{"formula": "YbHgF4", "sg": "P4/mmm", "xc": "DFT (r2SCAN)", "ε2^inter(0.5 eV)": 0.14, "ε2^inter(0.75 eV)": 0.01, "ε2^inter(1 eV)": 0.43, "ε2^inter(1.25 eV)": 0.42, "ε2^inter(1.5 eV)": 0.25, "ε2^inter(2 eV)": 0.59}
{"formula": "Rb3NbSeTe3", "sg": "R3m", "case": "+2.4% biaxial strain in the (0001) plane, other dimensions held", "xc": "evGW0@r²SCAN", "calculated direct band gap [eV]": 3.018}
{"formula": "Cd2MnBr6", "sg": "P-31m", "xc": "r²SCAN+U+rVV10", "me* in the ab plane [m0]": 0.31, "effective mass of electrons along the crystallographic c axis [m0]": 0.38}
{"formula": "(0 1 0)-oriented ScInAl2N4 surface", "sg": "C2/m", "case": "7.6 Å film", "xc": "DFT (LDA)", "work function φ [eV]": 4.51}
{"formula": "cubic PbS (111) covered by hexagonal Zr (0001)", "xc": "r²SCAN+rVV10", "remark": "this method failed a lab check: work of separation", "ideal work of separation [J/m2]": 2.88}
{"formula": "TmPt2Sn", "sg": "P63/mmc", "xc": "DFT (r2SCAN)", "shear modulus μ [GPa]": 55.6, "elastic modulus [GPa]": 148, "ν": 0.33, "ρ [g cm⁻³]": 14.3, "inverse volume compressibility [GPa]": 147, "elastic anisotropy index Aᵁ": 0.08}
{"formula": "Zr2Fe3Al", "sg": "P6_3/mmc", "xc": "DFT (r2SCAN)", "Fermi-level DOS projected onto Zr 4d orbitals (per eV per Zr atom)": 0.60, "Fermi-level DOS projected onto Fe 3d orbitals (per eV per Fe atom)": 0.47, "Fermi-level DOS projected onto Al 3p orbitals (per eV per Al atom)": 0.34}
{"formula": "NdMgPt", "sg": "P-62m", "xc": "DFT (r2SCAN)", "optical dielectric constant (real part, 633 nm)": -3.8, "ε″(633 nm)": 20}
{"formula": "Y2Pt4Zn5", "sg": "Fmmm", "xc": "DFT (r2SCAN)", "ρλ product along the least favorable axis [×10⁻¹⁶ Ω m²]": 42.9}
{"formula": "UPt6Ga", "sg": "Cmmm", "xc": "DFT (r2SCAN)", "ρ [g cm⁻³]": 18.63, "cohesive energy [eV/atom]": 5.94, "N(EF) [per eV per atom]": 0.501}
{"formula": "Sr2ScAuO6", "sg": "Fm-3m", "xc": "DFT (r2SCAN)", "remark": "doubtful", "reciprocal of the direction-averaged inverse hole effective mass [m0]": 2.320}
{"formula": "Sc10In3Te3", "sg": "P-62m", "case": "neutral Sc-on-In antisite, 32-atom cell", "xc": "DFT (r2SCAN)", "mean outward NN displacement Δr around the defect [Å]": -0.001, "largest host-atom relaxation distance [Å]": 0.420}
{"formula": "Y4N2SeS2", "sg": "C2/m", "case": "at 300 K", "xc": "DFT (r2SCAN)", "frequency at 50% cumulative lattice thermal conductivity [cm⁻¹]": 65, "frequency at 90% cumulative lattice thermal conductivity [cm⁻¹]": 158}
{"formula": "C14H20CuF12N2O2", "sg": "P2/c", "xc": "HSE06+D3(BJ)", "magnetic moment [μB/atom]": 0.02}
{"formula": "Zr2AgGa3", "sg": "Cm", "xc": "DFT (r2SCAN)", "ε2^inter(3 eV)": 16, "ε2^inter(5 eV)": 13}
{"formula": "Ca2Zn7In", "sg": "P-4m2", "xc": "DFT (r2SCAN)", "remark": "metallic, and in good metals electrons carry most of the heat", "Pugh ratio (K/G)": 2.68, "compressional wave velocity [km s⁻¹]": 4.03, "transverse wave speed cT [km s⁻¹]": 2.01, "average sound velocity [km s⁻¹]": 2.26, "θD [K]": 250, "κph,min [W/m·K]": 0.62}
{"formula": "NaPrCd2S4", "sg": "P-3m1", "case": "carriers: electrons", "xc": "a model fitted to full electron-phonon transport (PBEsol, on bands fitted to HSE06's)", "highest direction-averaged electron power factor (PF), modelled by a fit to full matrix elements [μW/(cm K²)]": 2.3}
{"formula": "Rb2ZrTe3", "sg": "C2/c", "xc": "r²SCAN+rVV10", "occupation n_4p per Rb atom": 6.0, "DOS-weighted average of E − E_VBM over occupied Rb 4p states [eV]": -11.25, "occupation n_4d per Zr atom": 2.8, "occupation n_5s per Te atom": 1.8, "DOS-weighted average of E − E_VBM over occupied Te 5s states [eV]": -10.08, "occupation n_5p per Te atom": 4.8}
{"formula": "SrAgF4", "sg": "I4/mcm", "xc": "DFT (r2SCAN)", "Pugh ratio (K/G)": 2.52, "compressional wave velocity [km s⁻¹]": 4.59, "transverse wave speed cT [km s⁻¹]": 2.34, "average sound velocity [km s⁻¹]": 2.62, "θD [K]": 314, "κph,min [W/m·K]": 0.83}
{"formula": "(0 0 1)-oriented Cu4TiS4 surface", "sg": "I-42m", "case": "slab: large", "xc": "the study of adsorption in HSE06+D4 (starting from r²SCAN+rVV10's structures)", "ΔE_ads(CO) at the HSE06-D4 level [eV]": -0.55}
{"formula": "Ca2YCu9", "sg": "R-3m", "xc": "DFT (r2SCAN)", "Fermi-level DOS projected onto Ca 3d orbitals (per eV per Ca atom)": 0.60, "Fermi-level DOS projected onto Y 4d orbitals (per eV per Y atom)": 1.16, "Fermi-level DOS projected onto Cu 3d orbitals (per eV per Cu atom)": 0.10}
{"formula": "HgMg5S3Se3", "sg": "P3m1", "xc": "GW (G0W0 from r²SCAN)", "calculated direct band gap [eV]": 2.518}
{"formula": "ZrTi3", "sg": "Pmm2", "xc": "DFT (r2SCAN)", "ε2^inter(3 eV)": 16, "ε2^inter(5 eV)": 6.7}
{"formula": "CsRbTeSe3", "sg": "C2/m", "xc": "r²SCAN+rVV10", "mean Bader basin volume V_Bader of Cs [Å3]": 39.4, "mean Bader basin volume V_Bader of Rb [Å3]": 30.1, "mean Bader basin volume V_Bader of Te [Å3]": 34.5, "mean Bader basin volume V_Bader of Se [Å3]": 44.6}